Computed values

formula	space group	functional	E_form [eV per atom]
rhombohedral N2 Zr3	R-3c	MACE-MPA-0 (machine-learned potential)	-1.5